{"formula": "KBiO3", "sg": "Cmcm", "xc": "HSE", "cell volume V [Å³]": 702.0, "number of atoms in the cell": 40}
{"formula": "Zr4RhCu", "sg": "Cmmm", "xc": "GGA-PBEsol", "cell volume V [Å³]": 224.5, "number of formula units Z": 2}
{"formula": "Co3NiCu4", "sg": "C2", "xc": "MACE-MPA-0 (machine-learned potential)", "cell volume V (Z = 2) [Å³]": 183.1}
{"formula": "hexagonal-diamond Ge", "sg": "P63/mmc", "xc": "PET-MAD-S 1.6 (machine-learned potential)", "cell volume V (4 atoms) [Å³]": 92.12}
{"formula": "Y3MgH5", "sg": "P4/nmm", "xc": "GGA-PBE", "cell volume V (Z = 2) [Å³]": 255.2}
{"formula": "Bi4Ti3O12", "sg": "Fmm2", "xc": "r²SCAN+rVV10", "cell volume V (Z = 4) [Å³]": 976.6, "volume per atom [Å³]": 12.85}
{"formula": "LuPd2Si2", "sg": "I4/mmm", "xc": "MACE-MPA-0 (machine-learned potential)", "cell volume V [Å³]": 166.8, "number of atoms in the cell": 10, "volume per atom [Å³]": 16.68}
{"formula": "Sc2MnBiO6", "sg": "R3", "xc": "SevenNet-0 (machine-learned potential)", "cell volume V (hexagonal axes) [Å³]": 383.4, "number of atoms in the cell": 30}
{"formula": "HfNb3Ta4Ge4", "sg": "Amm2", "xc": "MACE-MPA-0 (machine-learned potential)", "cell volume V (24 atoms) [Å³]": 424.2}
{"formula": "monoclinic EuPO4", "xc": "vdW-DF-cx", "cell volume V (24 atoms) [Å³]": 285.6, "volume per atom [Å³]": 11.90}
{"formula": "AgCuAl", "sg": "I4mm", "xc": "MACE-MPA-0 (machine-learned potential)", "cell volume V [Å³]": 88.35, "number of formula units Z": 2, "volume per atom [Å³]": 14.72}
{"formula": "sphalerite (ZnS)", "xc": "DFT-LDA", "cell volume V [Å³]": 148.6, "number of atoms in the cell": 8}
{"formula": "SrBiO2Cl", "sg": "P4/mmm", "xc": "r²SCAN+rVV10", "cell volume V [Å³]": 195.5, "number of atoms in the cell": 10}
{"formula": "In2AlGaSe4", "sg": "Cm", "xc": "HSE", "cell volume V [Å³]": 452.3, "number of formula units Z": 2}
{"formula": "TiMoSi4", "sg": "Amm2", "xc": "GGA-PBE", "cell volume V (12 atoms) [Å³]": 171.6}
{"formula": "Au5Pt", "sg": "P-62m", "xc": "GGA-PBEsol", "cell volume V [Å³]": 100.0, "number of atoms in the cell": 6}
{"formula": "4Hb-TaSe2", "xc": "GGA-PBEsol", "cell volume V [Å³]": 252.6, "number of atoms in the cell": 12}
{"formula": "Ga2ScInN4", "sg": "R3m", "xc": "GGA-PBE", "cell volume V (hexagonal axes) [Å³]": 266.6, "number of atoms in the cell": 24}
{"formula": "rocksalt NaF", "xc": "PBE+D3", "cell volume V (8 atoms) [Å³]": 101.3}
{"formula": "Ta4Sb2AsP", "sg": "P-3m1", "xc": "r²SCAN+SOC", "cell volume V [Å³]": 155.0, "number of formula units Z": 1}
{"formula": "CaAgI2Br", "sg": "C2", "xc": "GGA-PBEsol", "cell volume V [Å³]": 643.4, "number of formula units Z": 4, "volume per atom [Å³]": 32.17}
{"formula": "InAlSbAs", "sg": "R3m", "xc": "GGA-PBEsol", "cell volume V (hexagonal axes, 12 atoms) [Å³]": 344.1}
{"formula": "NiAuF5", "sg": "P4/mmm", "xc": "r²SCAN+U", "cell volume V (Z = 1) [Å³]": 119.3}
{"formula": "Ba4CeMn3O12", "sg": "R-3m", "xc": "r²SCAN", "cell volume V (hexagonal axes) [Å³]": 838.2, "number of formula units Z": 3}
{"formula": "CaTh4Co4", "sg": "Pmmn", "xc": "r²SCAN+rVV10", "cell volume V (18 atoms) [Å³]": 401.8}
{"formula": "Pd4Zn", "sg": "R-3m", "xc": "r²SCAN+rVV10", "cell volume V (hexagonal axes, Z = 3) [Å³]": 216.4}
{"formula": "Rb2RhCl4F", "sg": "P4/mmm", "xc": "r²SCAN+rVV10", "cell volume V (Z = 1) [Å³]": 214.6}
{"formula": "WOSe", "sg": "P-6m2", "xc": "rev-vdW-DF2", "cell volume V (6 atoms) [Å³]": 94.19}
{"formula": "PdGa2", "sg": "Fm-3m", "xc": "DFT-LDA", "cell volume V (Z = 4) [Å³]": 199.1}
{"formula": "SnMoS4", "sg": "Cm", "xc": "rev-vdW-DF2", "cell volume V (Z = 2) [Å³]": 243.2}
{"formula": "Sr2TiO3F2", "sg": "P4/nmm", "xc": "r²SCAN", "cell volume V [Å³]": 225.1, "number of formula units Z": 2}
{"formula": "SrCaO4", "sg": "C2", "xc": "DFT-LDA", "cell volume V [Å³]": 157.8, "number of formula units Z": 2}